CaRh4Sn6 intermetallic in I-42m, #121
functional: DFT (r2SCAN)
reflectance at 450 nm: 53 %
reflectance at 550 nm: 52 %
reflectance at 633 nm: 49 %
reflectance at 650 nm: 49 %

SrZn6Si2 (strontium zinc silicide) in P4/mmm, #123
functional: DFT (r2SCAN)
reflectance at 450 nm: 64 %
reflectance at 550 nm: 61 %
reflectance at 633 nm: 63 %
reflectance at 650 nm: 63 %